Simulation summary

CdMgSSe in Pmn2<sub>1</sub>, #31 / PBEsol / highest zone-centre vibration of the computed cell 338.7 cm⁻¹
BaMnFeP<sub>2</sub> in I-4m2, #119 / PET-OMat-S (machine-learned potential) / highest zone-centre vibration of the computed cell 377.3 cm⁻¹